Computed values

DD-RSH-CAM gives interstitial Fe in tetragonal PbTiO3 (P4mm) (remark: further charges may be stable) an average phonon energy for electron capture in charge state +3 of 73 meV.